Simulation summary

Task: estimate the r²SCAN result for AlSc8C4 (#87).
Answer: net magnetization 0.1 μ_B/atom

Q: What does PBE0 give for Cl on O's site next to N on O's site in monoclinic ZrO2 (P21/c) (remark: Cl_O–N_O(+5) may not be converged)?
A: The charge-state transition level (5+/3+) referenced to the VBM is 1.74 eV.

Task: estimate the r2SCAN+U and HSE06 result for NiSrP2O7 (#14).
Answer: static relative permittivity 7

Task: estimate the PBE0 result for Ca_In in bixbyite In2O3 (#206).
Answer: acceptor ionization energy (0/-) 0.99 eV

Q: What does r2SCAN+rVV10 give for PbCa2GeCl8 (#10)?
A: The number of 3p electrons per chlorine atom in filled states is 5.6 and the mean energy of the filled chlorine 3p states measured from the valence band edge is -2.24 eV.

Q: What does r2SCAN+U give for In3CrO6 (R-3)?
A: The G is 72 GPa and the E is 191 GPa.

Q: What does PBEsol give for SiGe4 (#166) (at 1.5 gigapascals)?
A: The volume per atom is 22 Å³ per atom.

Task: estimate the r2SCAN+rVV10 result for AgYTeSe (#4).
Answer: energy separation ΔE to the next valence band 0.48 eV

Q: What does r2SCAN+rVV10 with HSE06 band edges give for B6As(01-12) [R-3m] covered by Pt(110) [Fm-3m] (remark: this method failed a lab check: a barrier's change between two metals on one substrate)?
A: The Ec − EF at the interface is 1.91 eV and the EF − Ev at the interface is 1.48 eV.

Q: What does r²SCAN give for Sn2ZnNi4Y (#166)?
A: The electronic density of states at the Fermi level N(EF) is 0.55 per eV per atom.

Task: estimate the r2SCAN+U result for Cu2MnI4 (I-42m).
Answer: mass per unit volume 5.00 g/cm3 and energy relative to competing phases 21 meV atom⁻¹

Q: What does r²SCAN give for ScIrZn4 (F-43m)?
A: The stiffness coefficient c11 is 278 GPa, the stiffness coefficient c12 is 82.7 GPa and the stiffness coefficient c44 is 89.1 GPa.

Task: estimate the PBEsol result for SrLaNi2N2 (P-4m2).
Answer: volume per atom 16 Å³ per atom

Task: estimate the r²SCAN result for Y2Ag3ScS6 (C2/m).
Answer: electron effective mass me* at 19° to [101] 0.60 mₑ, me* along b 1.1 mₑ and electron effective mass me* at 12° to [10−1] 3.8 mₑ

Q: What does MACE-MPA-0 (machine-learned potential) give for CuZrY (#129)?
A: The volume per atom is 23 Å³ per atom.

Q: What does EV93 give for CdCaSe2 (#166)?
A: The one-third of the trace of the high-frequency dielectric tensor is 6.732 and the long-wavelength index of refraction (isotropic average) is 2.595.